## PdAu2Zn2 (R-3m, #166)
r²SCAN results
quadrupole coupling size (Zn): 9.36 MHz
highest NQR line (Zn): 2.81 MHz

## TaVO5 (Pnma, #62)
r²SCAN results
quadrupole coupling size (V): 1.02 MHz
highest NQR line (V): 0.214 MHz

## Ti8Bi2Sb (C2/m)
r²SCAN results
quadrupole coupling size (Sb): 89.5 MHz
highest NQR line (Sb): 23.8 MHz

## ZnCrSnSe4 (Imma, #74)
r²SCAN results
quadrupole coupling size (Cr): 1.61 MHz
highest NQR line (Cr): 0.852 MHz
field gradient Vzz (Sn): -1.74 ×10²¹ V/m²
field gradient's asymmetry (Sn): 0.10

## Na2MgMnF6 (P21/c)
r2SCAN+U results
quadrupole coupling size (Mg): 0.981 MHz
highest NQR line (Mg): 0.282 MHz
field gradient Vzz (Mn): 0.88 ×10²¹ V/m²
field gradient's asymmetry (Mn): 0.61
quadrupole coupling size (Mn): 7.03 MHz
highest NQR line (Mn): 1.98 MHz

## NaEuFeH6 (F-43m)
r²SCAN results
quadrupole coupling size (H): 0.059 MHz
highest NQR line (H): 0.047 MHz

## LaPtCuSn2 (P21/m, #11)
r²SCAN results
quadrupole coupling size (Cu): 9.11 MHz
highest NQR line (Cu): 4.58 MHz

## CsTl2SF (P21/m, #11)
r2SCAN+rVV10 results
quadrupole coupling size (S): 4.93 MHz
highest NQR line (S): 2.61 MHz
field gradient Vzz (F): 4.29 ×10²¹ V/m²
field gradient's asymmetry (F): 0.08

## EuNiGe3 (I4mm, #107)
r²SCAN results
quadrupole coupling size (Ni): 6.62 MHz
highest NQR line (Ni): 3.31 MHz

## SrTaON2 (C2/m)
r²SCAN results
quadrupole coupling size (Ta): 1272 MHz
highest NQR line (Ta): 263 MHz
field gradient Vzz (O): -1.92 ×10²¹ V/m²
field gradient's asymmetry (O): 0.05
quadrupole coupling size (O): 1.19 MHz
highest NQR line (O): 0.357 MHz

## MgSb2S4 (C2/m, #12)
r2SCAN+rVV10 results
quadrupole coupling size (Sb): 304 MHz
highest NQR line (Sb): 90.9 MHz

## UHfN2 (R-3m)
r²SCAN results
quadrupole coupling size (N): 0.047 MHz
highest NQR line (N): 0.035 MHz

## Mn2NiN (P63/mmc, #194)
r²SCAN results
quadrupole coupling size (Ni): 11.9 MHz
highest NQR line (Ni): 6.78 MHz
field gradient Vzz (N): -1.12 ×10²¹ V/m²
field gradient's asymmetry (N): 0.35
quadrupole coupling size (N): 0.552 MHz
highest NQR line (N): 0.462 MHz

## BaCuO2 (C2/m, #12)
r2SCAN+U results
quadrupole coupling size (Cu): 106 MHz
highest NQR line (Cu): 53.5 MHz
field gradient Vzz (O): -7.46 ×10²¹ V/m²
field gradient's asymmetry (O): 0.65
quadrupole coupling size (O): 4.62 MHz
highest NQR line (O): 1.30 MHz

## Cs2CuAl3F12 (R-3m)
r²SCAN results
quadrupole coupling size (Cu): 3.04 MHz
highest NQR line (Cu): 1.52 MHz
field gradient Vzz (Al): -2.60 ×10²¹ V/m²
field gradient's asymmetry (Al): 0.04
quadrupole coupling size (Al): 9.22 MHz
highest NQR line (Al): 2.77 MHz

## Cu3MnS4 (P-43m, #215)
r²SCAN results
quadrupole coupling size (Mn): 0.761 MHz
highest NQR line (Mn): 0.228 MHz
field gradient Vzz (S): 3.41 ×10²¹ V/m²
field gradient's asymmetry (S): 0.01
quadrupole coupling size (S): 5.73 MHz
highest NQR line (S): 2.86 MHz